First-principles data

## cryolite-type Na₃AlH₆, holes in the valence band
r2SCAN + SOC results
thermopower at room temperature for a doping level of 1e+18 cm⁻³: 602 μV K⁻¹
thermopower at room temperature for a doping level of 1e+19 cm⁻³: 404 μV K⁻¹
thermopower at room temperature for a doping level of 1e+20 cm⁻³: 213 μV K⁻¹
thermopower at room temperature for a doping level of 1e+21 cm⁻³: 68 μV K⁻¹

## Sr₂Cu₂ZrS₅ in #12
r2SCAN meta-GGA results
Pugh's ratio B/G: 1.82
longitudinal wave velocity: 4.94 km s⁻¹
transverse speed of sound: 2.78 km s⁻¹
mean sound speed: 3.09 km s⁻¹
θ_Debye: 336 K
minimum lattice thermal conductivity: 0.78 W m⁻¹ K⁻¹

## Zn₂MnI₆ in #12
r2SCAN+U+rVV10 shifted to the HSE06 gap results
static index of refraction (electronic only): 2.14
optical dielectric constant: 4.58
index of refraction at 589 nm: 2.23
Δn (long-wavelength limit): 0.086
birefringence at a wavelength of 589 nm: 0.103
Abbe number: 17

## Ag(001)/Ga₂O₃(100) (β-gallia structure) stack
r2SCAN+rVV10 results
remark: this method failed a lab check: a work of adhesion's change between two substrates
interface separation energy: 0.72 J m-2
adhesion energy W_ad (capped at twice the metal's surface energy): 0.72 J m-2
contact angle: 116 degrees

## NaInGeSe₄ in #82
r2SCAN+rVV10 shifted to the HSE06 gap results
refractive index at 589 nm (E ⊥ c): 2.72
refractive index for 589 nm light polarised parallel to the c-axis: 2.57

## Mg4Sc4ZnAg in Cmmm
HSE06 hybrid DFT results
lowest ω_opt(Γ) (< 0 if imaginary): 47.05 1/cm

## Fr₂RbCmCl₆ in #225
r2SCAN+rVV10 results
magnetic moment per Cm site: 6.65 μB

## CsRbAgP in #40
r2SCAN+rVV10 results
electron effective mass for density of states calculations: 0.58 m_e
effective DOS N_c (T = 300 K): 1.1e+19 cm⁻³
gap to the next-higher conduction band: 0.32 eV
m_h*: 2.4 m_e
hole DOS effective mass: 2.3 m_e
effective valence band density of states (300 K): 8.8e+19 cm⁻³

## Y₂Au₂GeSi in #187
r2SCAN meta-GGA results
Si quadrupolar asymmetry parameter η_Q: 0.00

## Co₂PaUO₈ in #119
r2SCAN+U results
Curie–Weiss θ: -28 K

## RuIr₂Ga₄ in #139
r2SCAN meta-GGA results
ratio of absorption cross-section to particle volume for a small sphere suspended in water at wavelengths of 400 to 700 nm: 15 μm²/μm³
ratio of absorption cross-section to particle volume for a small sphere suspended in water at wavelengths of 700 to 1350 nm: 5.8 μm²/μm³

## Li₂La₂PdPt₃O₈ in #25, (001) surface plane
r2SCAN meta-GGA results
surface energy γ: 0.97 J m-2

## Ba2Au3Ge5 in Ibam
r2SCAN meta-GGA results
density of states at the Fermi energy: 0.31 per eV per atom

## Sr₆La₂Al₅Ta₃O₂₄ in #166
r2SCAN meta-GGA results
valence-band hole effective mass within the ab plane: 1.9 m_e

## Hf₂MnCu in #225
r2SCAN meta-GGA results
Hf 5d projected DOS at the Fermi level (states/eV per Hf atom): 0.59
Mn 3d projected DOS at the Fermi level (states/eV per Mn atom): 0.66
Cu 3d projected DOS at the Fermi level (states/eV per Cu atom): 0.19

## ZrTaVO₆ in #102, at 300 K
r2SCAN+U results
median mean free path Λ of thermal energy carriers: 35 nm
median group velocity of heat-carrying phonons: 3.3 km s⁻¹
median relaxation time τ of the heat carriers: 9.1 ps